DFT results

Rh5Cu5B2 (space group F-43m) by DFT (r2SCAN) → hull distance 1 meV atom⁻¹, E_coh 5.09 eV per atom, density of states at the Fermi energy 0.48 per eV per atom, bare electronic specific heat coefficient γ 13.6 mJ/(mol K²), density ρ 10.14 g/cm³
Ra₅Nb₄O₁₅ (space group P3̄m1, no. 164) by r²SCAN, harmonic, at constant volume → molar heat capacity at constant volume at 298 K (harmonic, r²SCAN) 487 J/(mol K)
W₂Mo₂CrN₅ (space group P3m1, no. 156) by PBEsol+DMFT → Sommerfeld coefficient γ 34.23 mJ/(mol K²)
Rb₃TlIn₂O₆ (space group C2/m, no. 12) by DFT (r2SCAN) → heat capacity C_v at 50 K 71 J/(mol K), heat capacity C_v at 100 K 144 J/(mol K), heat capacity C_v at 200 K 228 J/(mol K), heat capacity C_v at 298 K 262 J/(mol K), heat capacity C_v at 600 K 289 J/(mol K), heat capacity C_v at 1000 K 295 J/(mol K)